La2MoO4(SeO3)2 (P-1); r2SCAN meta-GGA; hydrostatic pressure coefficient of the energy gap: -19.4 meV/GPa; calculated V(dE_g/dV): 1.21 eV; calculated logarithmic volume derivative of the minimum direct bandgap: 1.07 eV; modulus of hydrostatic compression: 62.4 GPa
monoclinic C6H4CsNO3 (P21/c, No. 14); r²SCAN+rVV10; hydrostatic pressure coefficient of the energy gap: -59.1 meV/GPa; calculated V(dE_g/dV): 1.01 eV; calculated logarithmic volume derivative of the minimum direct bandgap: 0.72 eV; modulus of hydrostatic compression: 17.2 GPa
triclinic Se2F (P1, No. 1); r²SCAN+rVV10; hydrostatic pressure coefficient of the energy gap: -58.3 meV/GPa; calculated V(dE_g/dV): 0.98 eV; calculated logarithmic volume derivative of the minimum direct bandgap: 0.81 eV; modulus of hydrostatic compression: 16.7 GPa
monoclinic Ba8PtSi2O14 (C2/m, No. 12); r2SCAN meta-GGA; hydrostatic pressure coefficient of the energy gap: 13.3 meV/GPa; calculated V(dE_g/dV): -1.07 eV; calculated logarithmic volume derivative of the minimum direct bandgap: -1.19 eV; modulus of hydrostatic compression: 80.8 GPa